1. Hg2PBrCl (C2/m), F_Cl, in equilibrium with the competing phases the host would decompose into: r2SCAN+rVV10 with HSE06 band edges formation energy with Fermi level in mid gap 1.05 eV
2. LiSi2N3 (Cmc21), C on N's site, site 8b at 0.2 0.36 0.13, in the growth that favours it most: r2SCAN with HSE06 band edges formation energy with Fermi level in mid gap 0.68 eV